DFT results

Within r2SCAN+rVV10, monoclinic AlNbO4 (space group C2/m) (remark: or more) is found to have an electron mass in the heaviest direction of 50 mₑ.